DFT results

Q: What does HSE give for Cd3BeSeTe3 (Pmm2)?
A: The calculated bandgap is 1.76 eV.

Q: What does HSE give for Ca₃ZnON₂ (P4/mmm)?
A: The calculated bandgap is 1.49 eV.

Task: estimate the r²SCAN result for ZnRhPuO6 (P-31c).
Answer: calculated bandgap 0.75 eV

Task: estimate the HSE result for a random alloy of Cu₃AsS₂.₅Se₁.₅ (I4̄2m).
Answer: calculated bandgap 0.33 eV

Task: estimate the vdW-DF-cx result for Mn₂Sn (P6̄2m) (AFM, alternating (0001) planes).
Answer: calculated bandgap 0.00 eV

Task: estimate the HSE result for Cs₂AgGdCl₆ (Fm3̄m).
Answer: calculated bandgap 5.25 eV

Task: estimate the evGW0@r2SCAN result for LiLa₂CuO₂S₂ (P4̄m2) (+1.6% (100) biaxial strain, out-of-plane dimension fixed).
Answer: calculated bandgap 3.58 eV

Q: What does HSE give for Pu₃ICl₇ (P3m1)?
A: The calculated bandgap is 0.14 eV.

Task: estimate the HSE result for A15 Ta.
Answer: calculated bandgap 0.00 eV
In the lab, Ta (Im-3m) shows a band gap of 0 eV (a metal, no gap).

Task: estimate the r²SCAN result for LaGa(BO3)2 (R-3).
Answer: calculated bandgap 5.07 eV

Task: estimate the HSE result for MgZn2Sn3O6 (Fmm2).
Answer: calculated bandgap 2.52 eV

Q: What does OFR2 give for Pd5Sn (C2/m)?
A: The calculated bandgap is 0.00 eV.

Q: What does HSE give for USn (I4₁/amd) (remark: doubtful: it relaxed to a cell whose proportions differ from the given one's by over 8%)?
A: The calculated bandgap is 0.00 eV.

Q: What does HSE give for C₁₆H₁₁BrN₂O₃ (P1̄)?
A: The calculated bandgap is 2.85 eV.

Q: What does rev-vdW-DF2 give for Cs₂Hg₃I₈ (Cm)?
A: The calculated bandgap is 1.50 eV.

Q: What does LDA give for InGa₃AsSb₃ (R3m)?
A: The calculated bandgap is 0.00 eV.